Task: estimate the DFT-r2SCAN result for Pt$_{3}$Cu$_{8}$ in C2/m, No. 12.
Answer: interband ε$_{2}$ at 0.5 eV 67, interband ε$_{2}$ at 0.75 eV 49, interband ε$_{2}$ at 1 eV 38, interband ε$_{2}$ at 1.25 eV 30, interband ε$_{2}$ at 1.5 eV 24 and interband ε$_{2}$ at 2 eV 17

Task: estimate the DFT-r2SCAN result for Ca$_{5}$CuO$_{6}$ in C2/m, No. 12.
Answer: ρ 3.81 g/cm³

Q: What does DFT (LDA) give for Ga$_{2}$AlN$_{2}$P in Imm2, No. 44?
A: The formation enthalpy is -0.64 eV atom⁻¹.

Task: estimate the DFT-r2SCAN result for Y2Si2O7 in Pnma.
Answer: formation enthalpy -3.50 eV atom⁻¹